DFT results

We ran DFT (PBEsol) on monoclinic BiHfSr2O6 in C2/m, no. 12 and found that its cell volume is 289.9 Å³ and its number of formula units Z is 2. We ran DFT-LDA on CuGa5Se8 in F-43m and found that its unit cell volume is 1168 Å³ and its number of formula units Z is 4. When BaCa2Te3 in P-3m1 is calculated with r2SCAN+rVV10, the volume of the unit cell is 425.8 Å³ and the number of atoms in the cell is 12. We ran r2SCAN+rVV10 on monoclinic La4GeBi2Se in P2/m, no. 10 and found that its cell volume V is 262.7 Å³ and its number of atoms in the cell is 8. We ran r2SCAN meta-GGA on orthorhombic Zr7HfN8O4 in Imm2, no. 44 and found that its unit cell volume is 709.3 Å³, its number of atoms in the cell is 40 and its volume per atom is 17.73 Å³. When ZrGe2N4 in R3m is calculated with DFT (PBEsol), the volume of the unit cell (hexagonal axes) is 474.8 Å³, the number of atoms in the cell is 42 and the volume per atom is 11.30 Å³. When Ca3ZrSn2O9 in Cmmm is calculated with MACE-MPA-0 (machine-learned potential), the volume of the conventional unit cell is 414.9 Å³, the number of formula units Z is 2 and the volume per atom is 13.83 Å³. When monoclinic AlGaP2 in C2/m, no. 12 is calculated with PET-OMAD-S+D3(BJ) (machine-learned potential), the volume of the unit cell is 318.7 Å³ and the number of atoms in the cell is 16. When cubic antimony in Fm-3m, no. 225 is calculated with r2SCAN meta-GGA, the conventional cell volume is 108.6 Å³ and the number of atoms in the cell is 4. When cubic PbRhLi2 in F-43m, no. 216 is calculated with r2SCAN+rVV10, the cell volume (Z = 4) is 255.0 Å³. We ran r2SCAN+rVV10 on monoclinic AsSeCl in P2_1/c, no. 14 and found that its unit-cell volume (Z = 4) is 337.8 Å³. When monoclinic cobalt(III) selenide in P2_1/m, no. 11 is calculated with r2SCAN meta-GGA, the cell volume (10 atoms) is 173.0 Å³. When zircon-type ScVO4 in I41/amd is calculated with PET-MAD-S 1.6 (machine-learned potential), the conventional cell volume (Z = 4) is 282.2 Å³. When rhombohedral HfLaN2 in R-3m, no. 166 is calculated with r2SCAN+SOC, the volume of the conventional unit cell (hexagonal axes) is 171.5 Å³ and the number of atoms in the cell is 12. When trigonal Cu3O in P-31m, no. 162 is calculated with HSE06 hybrid DFT, the unit-cell volume (Z = 2) is 88.20 Å³. When monoclinic AgKGe2H6 in Pm, no. 6 is calculated with r2SCAN+rVV10, the volume of the unit cell (10 atoms) is 164.2 Å³.